| formula | space group | functional | Im ε_inter at ħω = 3 eV | Im ε_inter at ħω = 5 eV |
|---|---|---|---|---|
| SrRhPdSn2 | P4/nmm | r²SCAN | 7.0 | 6.7 |